Formula  Space group  Theory  Result
Ba2CuTeO6  C2/m  DFT (r2SCAN)  magnetic moment 0.00 μB per formula unit
AsFe<sub>8</sub>  I4/mmm  DFT (r2SCAN)  magnetic moment per formula unit 21.47 μB